DFT results

1. Sr₄N₂FBr (No. 12): HSE unit-cell volume 347.7 Å³, number of atoms in the cell 16, volume per atom 21.73 Å³
2. In₄Al₃As₆Sb (No. 160): PET-OMAD-S (machine-learned potential) cell volume V (hexagonal axes) 1123 Å³, number of atoms in the cell 42
3. SiTe2 (I4/mcm): WC unit cell volume (Z = 4) 300.1 Å³, volume per atom 25.01 Å³
4. DyLaRu₆B₄ (No. 191): GGA-PBE unit cell volume 161.6 Å³, number of formula units Z 1
5. Cu₂TeI₃Br₃ (No. 1): r2SCAN+rVV10 unit cell volume (Z = 1) 283.1 Å³
6. Pb2ZrSnO6 (Pmm2): GGA-PBE unit cell volume (10 atoms) 147.8 Å³
7. Cr5Te4Se4 (C2/m): r²SCAN cell volume 595.7 Å³, number of formula units Z 2
8. HfSi (No. 15): OFR2 unit cell volume 133.2 Å³, number of formula units Z 4, volume per atom 16.65 Å³
9. NbTa₂C₃ (No. 12): TM cell volume (Z = 2) 132.7 Å³
10. TaSn₂S₂Se₄ (No. 12): r2SCAN+D3(BJ) unit-cell volume (Z = 2) 438.7 Å³, volume per atom 24.37 Å³
11. NiCuAl (Imm2): GGA-PBE volume of the conventional unit cell (6 atoms) 73.16 Å³, volume per atom 12.19 Å³
12. Ce₃B₁₂N₂ (No. 139): r²SCAN conventional cell volume (34 atoms) 373.7 Å³
13. CoRh₂Si₂ (No. 164): r²SCAN cell volume 64.60 Å³, number of atoms in the cell 5
14. SiC (No. 136): PET-OMat-S (machine-learned potential) volume of the unit cell 87.50 Å³, number of formula units Z 4, volume per atom 10.94 Å³
15. Li2V3SbO8 (R-3m): r2SCAN+U cell volume V (hexagonal axes) 456.1 Å³, number of formula units Z 3
16. Hf₃Co₂Ni₂Si₅ (No. 25): GGA-PBEsol unit cell volume (12 atoms) 180.2 Å³